Calculated properties

| Formula | Space group | System | Method | Remark | Result |
|---|---|---|---|---|---|
| BaSr2Si3O9 | #2 | negative charge carriers (e⁻) | HSE06 with spin–orbit coupling | - | Seebeck coefficient at 300 K (doping 1e+18 per cm³) -390 μV/K; Seebeck coefficient at 300 K (doping 1e+19 per cm³) -200 μV/K; Seebeck coefficient at 300 K (doping 1e+20 per cm³) -61 μV/K |
| ordered Hg0.5Cd0.5S | #31 | p-type conduction | HSE06 with spin–orbit coupling | - | Seebeck coefficient at 300 K (doping 1e+18 per cm³) 509 μV/K; Seebeck coefficient at 300 K (doping 1e+19 per cm³) 317 μV/K; Seebeck coefficient at 300 K (doping 1e+20 per cm³) 160 μV/K; Seebeck coefficient at 300 K (doping 1e+21 per cm³) 58 μV/K |
| C4H6FKN2O6S | P-1 | electrons | r2SCAN with spin–orbit coupling | The electrons are so heavy that they may hop rather than move in bands, which the calculation assumes | Seebeck coefficient at 300 K (doping 1e+18 per cm³) -735 μV/K; Seebeck coefficient at 300 K (doping 1e+19 per cm³) -537 μV/K; Seebeck coefficient at 300 K (doping 1e+20 per cm³) -338 μV/K; Seebeck coefficient at 300 K (doping 1e+21 per cm³) -131 μV/K |
| TbAuSn | #186 | negative charge carriers (e⁻) | r2SCAN with spin–orbit coupling | The undoped crystal's own electrons and holes change the coefficient by 10 μV/K or more up to 10²¹ per cm³ at 300 K, up to 10²¹ at 600 K and up to 10²¹ at 900 K, and the second set's often at heavier doping and lower temperature too. Those values hang on the overlap, and on giving electrons and holes the same relaxation time. r2SCAN can close a real gap. In the DFT code and without spin-orbit coupling, HSE06 gives these bands no gap | Seebeck coefficient at 300 K (doping 1e+18 per cm³) -17 μV/K; Seebeck coefficient at 300 K (doping 1e+19 per cm³) -17 μV/K; Seebeck coefficient at 300 K (doping 1e+20 per cm³) -20 μV/K; Seebeck coefficient at 300 K (doping 1e+21 per cm³) -31 μV/K |
| NaVO2F2 | P21 | electrons | r2SCAN with spin–orbit coupling | - | Seebeck coefficient at 300 K (doping 1e+18 per cm³) -782 μV/K; Seebeck coefficient at 300 K (doping 1e+19 per cm³) -583 μV/K; Seebeck coefficient at 300 K (doping 1e+20 per cm³) -385 μV/K; Seebeck coefficient at 300 K (doping 1e+21 per cm³) -185 μV/K |
| YSiF7 | #4 | p-type conduction | HSE06 with spin–orbit coupling | The holes are so heavy that they may hop rather than move in bands, which the calculation assumes | Seebeck coefficient at 300 K (doping 1e+18 per cm³) 828 μV/K; Seebeck coefficient at 300 K (doping 1e+19 per cm³) 630 μV/K; Seebeck coefficient at 300 K (doping 1e+20 per cm³) 432 μV/K; Seebeck coefficient at 300 K (doping 1e+21 per cm³) 233 μV/K |